CaAlO(BO3) (Ccc2), Li on Ca's site by DD-RSH-CAM (remark: further charges may be stable) → (0/-) CTL above the VBM 3.43 eV, (0/-) CTL below the CBM 5.80 eV